{"compound": "niobium iridium telluride (NbIrTe4)", "space_group": "P2/m, monoclinic", "method": "r2SCAN+rVV10", "single-layer E_vac − E_VBM (E_vac − E_F for a metal) [eV]": 4.39, "vacuum level offset ΔE_vac between the two sides of an isolated layer [eV]": 0.00, "calculated band gap increase from bulk to freestanding monolayer [eV]": 0.00, "2D magnetization M_2D of a freestanding layer [μB per nm²]": 0, "exfoliation energy [meV/Å²]": 23.4}